DFT results

tetragonal Ru<sub>2</sub>SnZr (space group P4/mmm) was studied in r²SCAN, where its energy above hull equals 73 meV/atom, its cohesive energy equals 5.97 eV/atom, its states at Fermi level equals 0.09 per eV per atom, its unenhanced Sommerfeld coefficient equals 0.88 mJ/(mol K²), its density equals 10.27 g/cm³ and its formation energy with spin-orbit coupling equals -0.579 eV/atom.
Within r2SCAN+rVV10, monoclinic PaSe<sub>6</sub>Tl<sub>3</sub>U<sub>2</sub> (space group C2/m) is found to have an energy above hull of 57 meV/atom, a cohesive energy of 4.68 eV/atom, a states at Fermi level of 0.28 per eV per atom, an unenhanced Sommerfeld coefficient of 8.0 mJ/(mol K²), a density of 8.52 g/cm³ and a formation energy with spin-orbit coupling of -1.122 eV/atom.
tetragonal Au<sub>7</sub>MgSr<sub>2</sub> (space group P-4m2) was studied in r²SCAN, where its energy above hull equals 66 meV/atom, its cohesive energy equals 3.50 eV/atom, its states at Fermi level equals 0.45 per eV per atom, its unenhanced Sommerfeld coefficient equals 10.7 mJ/(mol K²), its density equals 11.63 g/cm³ and its formation energy with spin-orbit coupling equals -0.576 eV/atom.
hexagonal AuNbS<sub>2</sub> (space group P-6m2) was studied in r²SCAN, where its energy above hull equals 0.0 meV/atom, its cohesive energy equals 4.89 eV/atom, its states at Fermi level equals 0.05 per eV per atom, its unenhanced Sommerfeld coefficient equals 0.48 mJ/(mol K²), its density equals 7.82 g/cm³ and its formation energy with spin-orbit coupling equals -0.942 eV/atom.
monoclinic LaMnOSe<sub>2</sub> (space group C2/m) was studied in r²SCAN, where its energy above hull equals 2 meV/atom, its cohesive energy equals 5.11 eV/atom, its states at Fermi level equals 0.26 per eV per atom, its unenhanced Sommerfeld coefficient equals 3.10 mJ/(mol K²) and its density equals 6.25 g/cm³.
Sc3Ni2IrAl3 (space group P-62m) was studied in r²SCAN, where its energy above hull equals 77 meV/atom, its cohesive energy equals 5.09 eV/atom, its states at Fermi level equals 0.77 per eV per atom, its unenhanced Sommerfeld coefficient equals 16.47 mJ/(mol K²), its density equals 5.90 g/cm³ and its formation energy with spin-orbit coupling equals -0.721 eV/atom.
CeAu2Cd (space group Fm-3m) was studied in r²SCAN, where its energy above hull equals 7 meV/atom, its cohesive energy equals 3.63 eV/atom, its states at Fermi level equals 0.86 per eV per atom, its unenhanced Sommerfeld coefficient equals 8.08 mJ/(mol K²), its density equals 11.93 g/cm³ and its formation energy with spin-orbit coupling equals -0.656 eV/atom.
tetragonal AlCu<sub>3</sub>Ga<sub>4</sub>La<sub>2</sub> (space group P-4m2) was studied in r²SCAN, where its energy above hull equals 34 meV/atom, its cohesive energy equals 3.99 eV/atom, its states at Fermi level equals 0.39 per eV per atom, its unenhanced Sommerfeld coefficient equals 9.3 mJ/(mol K²) and its density equals 6.87 g/cm³.
monoclinic Ba<sub>3</sub>HfP<sub>3</sub> (space group P2<sub>1</sub>/c) was studied in r2SCAN+rVV10, where its energy above hull equals 31 meV/atom, its cohesive energy equals 4.71 eV/atom, its states at Fermi level equals 0.26 per eV per atom, its unenhanced Sommerfeld coefficient equals 4.27 mJ/(mol K²), its density equals 5.03 g/cm³ and its formation energy with spin-orbit coupling equals -1.284 eV/atom.
tetragonal AuCu<sub>2</sub>GeSe<sub>4</sub> (space group I-42m) was studied in r²SCAN, where its energy above hull equals 50 meV/atom, its cohesive energy equals 3.37 eV/atom, its states at Fermi level equals 0.62 per eV per atom, its unenhanced Sommerfeld coefficient equals 11.68 mJ/(mol K²), its density equals 6.63 g/cm³ and its formation energy with spin-orbit coupling equals -0.217 eV/atom.
Within r²SCAN, K3Tl2PtO6 (space group C2/m) is found to have an energy above hull of 70 meV/atom, a cohesive energy of 3.55 eV/atom, a states at Fermi level of 0.31 per eV per atom, an unenhanced Sommerfeld coefficient of 8.9 mJ/(mol K²), a density of 7.33 g/cm³ and a formation energy with spin-orbit coupling of -1.088 eV/atom.
Within r²SCAN, tetragonal MoPd<sub>4</sub>Ti<sub>5</sub> (space group P4/mmm) is found to have an energy above hull of 54 meV/atom, a cohesive energy of 5.00 eV/atom, a states at Fermi level of 0.92 per eV per atom, an unenhanced Sommerfeld coefficient of 21.6 mJ/(mol K²) and a density of 8.06 g/cm³.
HfNbP (space group Pnma) was studied in r²SCAN, where its energy above hull equals 0.0 meV/atom, its cohesive energy equals 6.52 eV/atom, its states at Fermi level equals 0.45 per eV per atom, its unenhanced Sommerfeld coefficient equals 3.18 mJ/(mol K²), its density equals 10 g/cm³ and its formation energy with spin-orbit coupling equals -1.130 eV/atom.
monoclinic Ca<sub>8</sub>NiZn<sub>2</sub> (space group C2/m) was studied in r²SCAN, where its energy above hull equals 63 meV/atom, its cohesive energy equals 2.26 eV/atom, its states at Fermi level equals 0.74 per eV per atom, its unenhanced Sommerfeld coefficient equals 19.0 mJ/(mol K²) and its density equals 2.30 g/cm³.
tetragonal Co<sub>9</sub>NiV<sub>2</sub> (space group P4/mmm) was studied in r²SCAN, where its energy above hull equals 64 meV/atom, its cohesive energy equals 4.71 eV/atom, its states at Fermi level equals 0.92 per eV per atom, its unenhanced Sommerfeld coefficient equals 25.9 mJ/(mol K²) and its density equals 8.81 g/cm³.
Experiment gives Al2Ca (Fd-3m) a density of 2.405 g/cm³ (X-ray density). C14 Al<sub>2</sub>Ca (space group P6<sub>3</sub>/mmc) was studied in r²SCAN, where its energy above hull equals 16 meV/atom, its cohesive energy equals 3.44 eV/atom, its states at Fermi level equals 0.44 per eV per atom, its unenhanced Sommerfeld coefficient equals 3.12 mJ/(mol K²) and its density equals 2.45 g/cm³.